Simulation summary

double perovskite Cs2AgInBr6 (Fm-3m)
functional: DFT-PBEsol
unit-cell volume (40 atoms): 1301 Å³

NaCaAlH2F4 (#150)
functional: r2SCAN+rVV10
unit-cell volume: 334.5 Å³
number of formula units Z: 3

ilmenite-type CuVO3 (R-3)
functional: DFT-PBEsol
unit-cell volume (hexagonal axes): 291.6 Å³
number of atoms in the cell: 30

YIrSn (#62)
functional: DFT-r2SCAN
unit-cell volume: 254.4 Å³
number of formula units Z: 4
volume per atom: 21.20 Å³

BaPbSe2 (#166)
functional: DFT-HSE06
unit-cell volume (hexagonal axes, 12 atoms): 394.0 Å³

YAu5Al2 (#139)
functional: PET-OMat-S (machine-learned potential)
unit-cell volume (16 atoms): 294.2 Å³
volume per atom: 18.39 Å³

Tl3TaS4 (I-43m)
functional: rev-vdW-DF2
unit-cell volume: 455.5 Å³
number of formula units Z: 2

MnCu (#123)
functional: OFR2
unit-cell volume: 24.46 Å³
number of atoms in the cell: 2

ordered Cs0.25Rb0.25K0.5Br (#10)
functional: PET-OMat-S+D3(BJ) (machine-learned potential)
unit-cell volume: 318.3 Å³
number of atoms in the cell: 8

Ca2Co3As4 (P4mm)
functional: DFT-r2SCAN
unit-cell volume (Z = 1): 155.8 Å³

Sr2ScPt3Ge4 (#115)
functional: DFT-r2SCAN
unit-cell volume: 205.4 Å³
number of atoms in the cell: 10

Ba3AsClBr2 (#123)
functional: PET-MAD-S 1.6 (machine-learned potential)
unit-cell volume: 282.3 Å³
number of formula units Z: 1